Simulation summary

We ran TM on BaSb2O6 (No. 162) and found that its volume of the unit cell is 142.2 Å³ and its number of formula units Z is 1. We ran r2SCAN on LaMoRu4Ge3 (No. 107) and found that its volume of the unit cell (18 atoms) is 300.1 Å³.